Computed values

Within r²SCAN+D3(BJ)-ATM, SnLu2Se (space group R-3m, rhombohedral) is found to have a unit cell volume (hexagonal axes) of 302.6 Å³ and a number of formula units Z of 3.